cubic SiO2 (Fd-3m) was studied in r²SCAN, where its unit-cell volume (Z = 8) equals 405.4 Å³ and its volume per atom equals 16.89 Å³.

Within LDA, monoclinic MgCaCl2Br2 (Cm) is found to have a unit-cell volume (12 atoms) of 301.2 Å³.

Within PET-MAD-S 1.6 (machine-learned potential), wolframite-type InNbO4 is found to have a unit-cell volume of 144.6 Å³ and a number of atoms in the cell of 12.

Within r2SCAN+U, rutile MoO2 (P4_2/mnm) is found to have a unit-cell volume of 69.36 Å³ and a number of atoms in the cell of 6.

Within BEEF-vdW, tetragonal LaNi2Sb2 (I4/mmm) is found to have a unit-cell volume of 211.5 Å³ and a number of atoms in the cell of 10.

Within PBE0, rhombohedral Sc2O3 (R-3c) is found to have a unit-cell volume (hexagonal axes, 30 atoms) of 348.9 Å³.

Within PET-OMat-S (machine-learned potential), monoclinic Pd2Ni2SiGe3 (Pm) is found to have a unit-cell volume (8 atoms) of 118.5 Å³ and a volume per atom of 14.81 Å³.

cubic Zr4Se3S (Pm-3m) was studied in rev-vdW-DF2, where its unit-cell volume equals 158.6 Å³ and its number of atoms in the cell equals 8.

Within GGA-PBEsol, monoclinic Hg2Zn2SeS3 (C2) is found to have a unit-cell volume of 364.6 Å³ and a number of formula units Z of 2.

Within GGA-PBEsol, orthorhombic Zr3SiO8 (Amm2) is found to have a unit-cell volume (Z = 2) of 256.7 Å³.

Within r²SCAN, hexagonal YPdAl (P-62m) is found to have a unit-cell volume (9 atoms) of 178.7 Å³ and a volume per atom of 19.86 Å³.

trigonal KLiTiF6 (P312) was studied in r²SCAN, where its unit-cell volume (Z = 1) equals 132.8 Å³ and its volume per atom equals 14.75 Å³.

Within r2SCAN+rVV10, monoclinic C6H10N18O4 (P2_1/c) is found to have a unit-cell volume (Z = 2) of 731.1 Å³ and a volume per atom of 9.620 Å³.

monoclinic Cd2Zn4S2TeSe3 (C2) was studied in SevenNet-l3i5+D3(BJ) (machine-learned potential), where its unit-cell volume (24 atoms) equals 585.2 Å³.

cubic Cs4RbCd3F12 (Im-3m) was studied in r²SCAN, where its unit-cell volume (Z = 2) equals 781.2 Å³.

Within r²SCAN, cubic CsCrN2 (Fd-3m) is found to have a unit-cell volume (32 atoms) of 550.4 Å³ and a volume per atom of 17.20 Å³.

monoclinic NaCrTiO4 (P2_1/m) was studied in r²SCAN, where its unit-cell volume equals 167.4 Å³, its number of atoms in the cell equals 14 and its volume per atom equals 11.96 Å³.

cubic AgBi3 (Im-3m) was studied in r2SCAN+rVV10, where its unit-cell volume equals 238.2 Å³, its number of atoms in the cell equals 8 and its volume per atom equals 29.78 Å³.

rhombohedral Ca2P2Se6 (R-3) was studied in r2SCAN+rVV10, where its unit-cell volume (hexagonal axes, 30 atoms) equals 803.7 Å³.

monoclinic Cs8O3I2 (C2/m) was studied in r2SCAN+rVV10, where its unit-cell volume equals 1120 Å³ and its number of formula units Z equals 2.

Within r²SCAN, monoclinic Li2YbGeOS3 (Cm) is found to have a unit-cell volume (Z = 2) of 281.6 Å³.

VCuSi (Pnma) was studied in r²SCAN, where its unit-cell volume equals 152.0 Å³ and its number of atoms in the cell equals 12.

cubic antiperovskite Sr3GeO was studied in HSE, where its unit-cell volume equals 128.5 Å³, its number of formula units Z equals 1 and its volume per atom equals 25.71 Å³.

Within HSE, MgLi2SiTe4 (I-42m) is found to have a unit-cell volume of 482.6 Å³ and a number of atoms in the cell of 16.

Within r²SCAN, rhombohedral Rb3Na2AuSb2 (R-3m) is found to have a unit-cell volume (hexagonal axes) of 825.2 Å³ and a number of formula units Z of 3.

Nb2O5 (Pbam) was studied in r²SCAN, where its unit-cell volume (14 atoms) equals 172.5 Å³.

Within PBE+U, rhombohedral BaEu2Au2 (R-3) is found to have a unit-cell volume (hexagonal axes) of 1547 Å³ and a number of formula units Z of 9.

Within rVV10, trigonal PbGe2SeTe2 (P3m1) is found to have a unit-cell volume (6 atoms) of 179.2 Å³.

hexagonal BeY2P2S (P-6m2) was studied in r²SCAN, where its unit-cell volume (6 atoms) equals 150.3 Å³.

orthorhombic TiNiSi3 (Cmmm) was studied in HSE, where its unit-cell volume equals 279.4 Å³, its number of atoms in the cell equals 20 and its volume per atom equals 13.97 Å³.

orthorhombic KAu4Ga (Cmcm) was studied in r²SCAN, where its unit-cell volume equals 540.0 Å³ and its number of formula units Z equals 4.

tetragonal MgNb2Rh3 (P4/mmm) was studied in r²SCAN, where its unit-cell volume equals 92.49 Å³ and its number of atoms in the cell equals 6.